DFT results

Cu2InGaO4 [P-3m1] by r2SCAN => electron Fröhlich coupling constant 0.901, polaron binding energy for electrons 56 meV, electron-polaron mass m_pol 0.57 mₑ, hole–LO-phonon Fröhlich coupling α_h 2.63, polaron binding energy for holes 170 meV, hole polaron effective mass 6.4 mₑ
Fm-3m TaN(100) on Pnma LaAsTe(101) by r2SCAN+rVV10 with HSE06 band edges (remark: this method failed a lab check: a barrier's change between two metals on one substrate) => n-type barrier height 0.14 eV